Calculated properties

- RbMo₂₆Bi₄ [P4/mmm]: r2SCAN weighted surface energy of the Wulff shape 0.62 J/m2, Wulff area ratio A_{hkl}/A_total for the dominant form 79 %, flatness of the equilibrium crystal habit 6.94, equilibrium crystal shape (ECS) elongation 1, sphericity of the equilibrium crystal shape 0.52, energy of formation of a 5 nm nanocrystal 0.207 eV atom⁻¹
- Cs4TlBi3 [P21/c]: r2SCAN+rVV10 weighted surface energy of the Wulff shape 0.27 J/m2, Wulff area ratio A_{hkl}/A_total for the dominant form 31 %, flatness of the equilibrium crystal habit 1.05, equilibrium crystal shape (ECS) elongation 1.3, sphericity of the equilibrium crystal shape 0.92, energy of formation of a 5 nm nanocrystal -0.386 eV atom⁻¹